DFT results

formula; space group; system; functional; remark; result
Sc5Sb2As; Pnma; 121Sb Mössbauer spectrum; r²SCAN; -; "isomer shift against InSb (Sb) 1.86 mm/s; quadrupole coupling (Sb) 2.26 mm/s; field gradient Vzz (Sb) -5.17 ×10²¹ V/m²; field gradient's asymmetry (Sb) 0.77"
potassium thallium scandium oxide (K3TlSc2O6); C2/m; -; r²SCAN; -; "nearest neighbours (Sc–O) 2.16 Å; nearest neighbours (Tl–O) 2.31 Å; nearest neighbours (K–O) 2.63 Å"
sodium palladium germanide (NaPd3Ge2); Imma; -; r²SCAN; -; "interband ε2 (3 eV) 11; interband ε2 (5 eV) 6.1"
Chevrel-phase MnMo6Se8; -; -; r²SCAN; -; net magnetic moment 0.00 μB per atom
LiGa4VO8; C2/m; -; r2SCAN+U; -; "electron mass (along b) 0.46 m_e; electron mass (at 2° from the normal to the ab plane) 0.52 m_e; electron mass (at 2° from a) 0.66 m_e"
ZrNb3Ru4 intermetallic; Pmmm; -; r²SCAN; -; "reflectance (450 nm) 59 %; reflectance (550 nm) 55 %; reflectance (633 nm) 51 %; reflectance (650 nm) 51 %"
HfO2–ZrO2–Y2O3–TiO2 glass (54.3 mol% HfO2, 30.9 mol% ZrO2, 6.4 mol% Y2O3, 8.5 mol% TiO2); -; -; r2SCAN+rVV10; a learned potential made the glass; "harmonic heat capacity (100 K) 0.138 J/(g K); harmonic heat capacity (150 K) 0.212 J/(g K); harmonic heat capacity (200 K) 0.269 J/(g K); harmonic heat capacity (250 K) 0.311 J/(g K); harmonic heat capacity (300 K) 0.342 J/(g K); harmonic heat capacity (400 K) 0.381 J/(g K)"
Fe7Rh; Im-3m; -; r²SCAN; -; "largest atomic moment 2.95 μB; magnetisation 2.40 T; size of the spin polarisation at Fermi level 69 %; lead of parallel spins over the best other order 176 meV per magnetic atom"
VWS2Te2; P3m1; -; r2SCAN+rVV10; -; lowest optical phonon at the zone centre (negative if imaginary) 22.81 cm⁻¹
Tl3UI2F6; C2/m; -; r2SCAN+U; -; "energy above hull 53 meV/atom; density 5.42 g/cm³"
TlNpO2(CO3); P6_3/mmc; -; r²SCAN; -; hole mass (in the ab plane) 40 m_e
Nb14MoIn intermetallic; P4/mmm; -; r²SCAN; -; formation energy -0.02 eV per atom
Y2ScZr3N6; C2/m; -; r²SCAN; -; "mean Bader charge (Y) 1.83 e; mean Bader charge (Sc) 1.78 e; mean Bader charge (Zr) 2.10 e; mean Bader charge (N) -1.96 e"
Zr4V3N7; R3m; -; HSE; -; formation energy -1.43 eV per atom
Ca3Cu2Ag4 intermetallic; C2/m; -; r²SCAN; -; "electrons per atom (filled shells, Cu 3d) 9.9; band centre from the Fermi level (filled shells, Cu 3d) -2.65 eV; electrons per atom (filled shells, Ag 4d) 9.9; band centre from the Fermi level (filled shells, Ag 4d) -5.11 eV"
LuCu5 intermetallic; F-43m; (100) facet, Cu termination above 2 Cu; r²SCAN; -; work function 4.44 eV